Computed values

Compound	Space group	System	Theory	Average phonon linewidth-to-frequency ratio at room temperature from the HSE06 Boltzmann transport equation with the mass of one element altered [%]	Relative coherence contribution to the lattice thermal conductivity at room temperature (BTE, HSE06, mass of one element modified) [%]	4ph share of the total scattering rate of heat-carrying phonons at room temperature (HSE06 phonon BTE, mass substitution on one element) [%]	Λ50% of κL accumulation (300 K, BTE, HSE06, one element's mass changed) [nm]
Sr2Cu3O5	No. 65	temperature: 300, mass of: Sr, mass: 226.0	Boltzmann equation in the hybrid HSE06, with Sr's mass set to 226	2.78	7.69	6.6	15.6